When a self-trapped electron in Ba2BiInSe5 (Cmc21) is calculated with r²SCAN+rVV10 (remark: no self-trapped carrier was found), the energy gain of the trapped state over the delocalized state is 0.00 eV.
We ran DFT (r2SCAN) on a small electron polaron in calcium oxide (CaO2) (C2/c, No. 15) and found that its energy gain of the trapped state over the delocalized state is 2.32 eV, its energy level below the conduction band minimum is 4.00 eV, its lattice distortion energy is 1.68 eV and its barrier height for site-to-site hopping is 0.44 eV.
We ran DFT (r2SCAN) on a small electron polaron in strontium bismuth oxide (Sr2Bi2O7) (Imma, No. 74) (remark: no self-trapped carrier was found) and found that its energy gain of the trapped state over the delocalized state is 0.00 eV.
We ran DFT (r2SCAN) on a self-trapped electron in alpha-TeO2 (P41212) and found that its energy gain of the trapped state over the delocalized state is 0.48 eV, its energy level below the conduction band minimum is 2.59 eV and its lattice distortion energy is 2.11 eV.
When a small electron polaron in TeOF2 (P21, No. 4) is calculated with r²SCAN+rVV10, the energy gain of the trapped state over the delocalized state is 1.35 eV, the energy level below the conduction band minimum is 3.50 eV, the lattice distortion energy is 2.15 eV and the barrier height for site-to-site hopping is 0.74 eV.
When a self-trapped hole (STH) in ordered Mg0.8Zn0.2Se (R3m, No. 160) is calculated with r²SCAN+rVV10 (remark: no self-trapped carrier was found), the energy gain of the trapped state over the delocalized state is 0.00 eV.
When a small electron polaron in calcium yttrium zirconium oxide (CaY2ZrO6) (R3, No. 146) is calculated with DFT (r2SCAN), the energy gain of the trapped state over the delocalized state is 0.60 eV, the energy level below the conduction band minimum is 1.62 eV and the lattice distortion energy is 1.02 eV.
We ran DFT (r2SCAN) on a small electron polaron in copper indium aluminum sulfide (Cu2InAlS4) (I-42m, No. 121) (remark: no self-trapped carrier was found) and found that its energy gain of the trapped state over the delocalized state is 0.00 eV.
We ran DFT (r2SCAN) on a self-trapped hole (STH) in AgAlSeS (Cc, No. 9) (remark: no self-trapped carrier was found) and found that its energy gain of the trapped state over the delocalized state is 0.00 eV.
We ran r²SCAN+rVV10 on a self-trapped hole (STH) in barium calcium aluminum phosphide (Ba2CaAl2P4) (C2/m, No. 12) (remark: no self-trapped carrier was found) and found that its energy gain of the trapped state over the delocalized state is 0.00 eV.
We ran DFT (r2SCAN) on a self-trapped hole (STH) in gold oxide (Au2O3) (Fdd2, No. 43) (remark: no self-trapped carrier was found) and found that its energy gain of the trapped state over the delocalized state is 0.00 eV.
We ran r²SCAN+rVV10 on a self-trapped hole (STH) in indium gallium sulfide (InGaS3) (Cmc21, No. 36) and found that its energy gain of the trapped state over the delocalized state is 0.09 eV, its energy level above the valence band maximum is 0.50 eV and its lattice distortion energy is 0.41 eV.
When a small electron polaron in zinc aluminum oxide (ZnAl10O16) (R3m, No. 160) is calculated with DFT (r2SCAN) (remark: no self-trapped carrier was found), the energy gain of the trapped state over the delocalized state is 0.00 eV.
We ran DFT (r2SCAN) on a self-trapped electron in SiO2 (I-42d) (remark: no self-trapped carrier was found) and found that its energy gain of the trapped state over the delocalized state is 0.00 eV.
When a small electron polaron in calcium scandium oxide (CaSc2O4) (Fd-3m, No. 227) is calculated with DFT (r2SCAN) (remark: no self-trapped carrier was found), the energy gain of the trapped state over the delocalized state is 0.00 eV.
When a self-trapped hole (STH) in magnesium molybdenum oxide (Mg2Mo3O8) (P63mc, No. 186) is calculated with DFT (r2SCAN), the energy gain of the trapped state over the delocalized state is 0.42 eV, the energy level above the valence band maximum is 0.96 eV, the lattice distortion energy is 0.54 eV and the barrier height for site-to-site hopping is 0.12 eV.
When a self-trapped hole (STH) in ordered Cd0.125Zn0.875Se (F-43m, No. 216) is calculated with DFT (r2SCAN) (remark: no self-trapped carrier was found), the energy gain of the trapped state over the delocalized state is 0.00 eV.
When a self-trapped hole (STH) in silver copper gallium oxide (AgCuGa2O4) (P-6m2, No. 187) is calculated with DFT (r2SCAN) (remark: no self-trapped carrier was found), the energy gain of the trapped state over the delocalized state is 0.00 eV.
When a small electron polaron in BaZnAsF (P4/nmm, No. 129) is calculated with DFT (r2SCAN) (remark: no self-trapped carrier was found), the energy gain of the trapped state over the delocalized state is 0.00 eV.
When a self-trapped hole (STH) in YOF (P21/c, No. 14) is calculated with DFT (r2SCAN), the energy gain of the trapped state over the delocalized state is 0.79 eV, the energy level above the valence band maximum is 2.05 eV and the lattice distortion energy is 1.26 eV.
We ran DFT (r2SCAN) on a self-trapped hole in CuPt-ordered GaAlAs2 (R3m) (remark: no self-trapped carrier was found) and found that its energy gain of the trapped state over the delocalized state is 0.00 eV.
We ran DFT (r2SCAN) on a self-trapped hole (STH) in titanium tin oxide (TiSnO4) (Cm, No. 8) and found that its energy gain of the trapped state over the delocalized state is 0.37 eV, its energy level above the valence band maximum is 1.53 eV and its lattice distortion energy is 1.16 eV.
We ran r²SCAN+rVV10 on a self-trapped hole in Ge3SeS2 (P21/m) (remark: no self-trapped carrier was found) and found that its energy gain of the trapped state over the delocalized state is 0.00 eV.